Calculated properties

Formula; Symmetry; System; Method; Os IS (vs. 189Ir source) [mm/s]
Cs2OsF6; P-3m1; 189Os Mössbauer spectrum; r2SCAN; 1.47
trigonal AgBr6CsOs; P312; osmium-189 Mössbauer spectra; r2SCAN+rVV10; 1.18
rhombohedral I2OsTh2; R-3m; osmium-189 Mössbauer spectra; r2SCAN+rVV10; -3.35
monoclinic Cs2O6OsTl3; C2/m; osmium-189 Mössbauer spectra; r2SCAN; -1.49
monoclinic C12H8Cl2N2O2Os; Pc; osmium-189 Mössbauer spectra; r2SCAN+rVV10; 0.23